Mg2RuH6 (Fm-3m, no. 225); HSE06+BSE; refractive index at 589 nm including excitonic effects: 2.354
Y5Pt6 (Cmmm, no. 65); r²SCAN; average partial charge on yttrium by Bader partitioning: 1.79 e; average partial charge on platinum by Bader partitioning: -1.49 e
WC-type zirconium monotelluride; r²SCAN; avg. on-site spring constant k of Zr: 157 N/m; avg. on-site spring constant k of Te: 158 N/m
ZrMoO5 (C2/c, no. 15); r²SCANh; net magnetic moment μ: 0.0 μB/atom
a-Si0.52Y0.37Al0.11O1.76; r²SCAN+rVV10 (remark: a learned potential made the glass); minimum thermal conductivity at 300 K (Cahill-Pohl model): 1.0 W m-1 K-1; Cahill minimum lattice thermal conductivity κ_min at high temperature: 1.2 W m-1 K-1; speed of sound (longitudinal): 5.70 km s⁻¹; shear wave speed: 3.00 km s⁻¹
LaLu2In3 (P4/mmm, no. 123); r²SCAN; C33: 84.71 GPa; C44: 48.94 GPa; Voigt-Reuss-Hill Poisson ratio ν_VRH: 0.305
BaTa3Se6 (P63/mcm, no. 193); HSE06; calculated E_g (with SOC): 0.00 eV
Ti3InC2 MAX phase; r²SCAN; C11: 363 GPa; C12: 84.8 GPa; C13: 66.6 GPa; C33: 295 GPa; C44: 105 GPa
interface between Tc3Si and Al2O3; r²SCAN with HSE06 band edges (remark: a learned potential made the glass; doubtful); p-type Schottky barrier: 4.09 eV
LaZnGa3 (I4mm, no. 107); r²SCAN; V/N: 20 A^3/atom
MgCrF4 (C2/c), at 300 K; r²SCAN+U; v_median of heat carriers along the axis of largest κ: 2.2 km s⁻¹; median lifetime of the phonons responsible for heat conduction along the easiest heat-flow direction: 3.8 ps
Sc3GaTe6 (Cmc21, no. 36), Zr-on-Sc substitution, 4a site at x = 0, y = 0.09, z = 0, growth conditions giving the lowest defect formation energy; r²SCAN+rVV10 with HSE06 band edges (remark: further charges may be stable); defect formation energy at the valence band maximum (q = +1): -0.38 eV; defect formation energy at the valence band maximum (q = 0): 0.64 eV